DFT results

With r2SCAN+rVV10, we obtain for C12H16MgO8 (P2_1/c) an effective mass of holes in the b direction of 29 m_e and a m_h* (∥ c) of 32 m_e.

Calculations on lanthanum oxide fluoride (LaOF) (Pnma) with r2SCAN yield an effective mass of holes in the b direction of 2.6 m_e, an a-axis hole mass m_h,a of 3.0 m_e and a m_h* (∥ c) of 11 m_e.

With r2SCAN+U+rVV10, we obtain for CsRb2MnBr5 (I4/mcm) a hole eff. mass (ab plane) of 9.6 m_e and a m_h* (∥ c) of 3.3 m_e.

With r2SCAN+rVV10, we obtain for C14H15N3 (Cc) an effective mass of holes in the b direction of 12 m_e, a m_h* at 2° from [10−1] of 15 m_e and a m_h* at 8° from [101] of 26 m_e.

Calculations on Ag2NiTi2Se6 (P-31m) with r2SCAN yield a hole eff. mass (ab plane) of 0.32 m_e and a m_h* (∥ c) of 1.4 m_e.

Calculations on GdSeF (P4/nmm) with r2SCAN yield a hole eff. mass (ab plane) of 0.44 m_e and a m_h* (∥ c) of 6.9 m_e.

With r2SCAN+U, we obtain for orthorhombic potassium trifluoromanganate (Pnma) an effective mass of holes in the b direction of 12 m_e, an a-axis hole mass m_h,a of 12 m_e and a m_h* (∥ c) of 13 m_e.

Calculations on Ga2Te2Se (Cc) with r2SCAN+rVV10 yield a m* of holes at 3° from the c-axis of 0.37 m_e, an effective mass of holes at 3° to the bc-plane normal of 1.3 m_e and an effective mass of holes in the b direction of 2.6 m_e.

With r2SCAN, we obtain for Sr3Rh2O6 (R-3c) a hole eff. mass (ab plane) of 9.3 m_e and a m_h* (∥ c) of 1.5 m_e.

Calculations on MgI2·8H2O (Cmce) with r2SCAN+rVV10 yield an a-axis hole mass m_h,a of 1.6 m_e, an effective mass of holes in the b direction of 4.9 m_e and a m_h* (∥ c) of 5.2 m_e.

Calculations on C10H4O2S4 (P-1) with r2SCAN+rVV10 yield a m_h* at 20° from [110] of 2.7 m_e, a m_h* at 13° from [1−10] of 3.2 m_e and a m* of holes at 9° from the c-axis of 12 m_e.

With r2SCAN, we obtain for Mg7Si8O22F2 (Pnnm) an a-axis hole mass m_h,a of 2.3 m_e, a m_h* (∥ c) of 17 m_e and an effective mass of holes in the b direction of 35 m_e.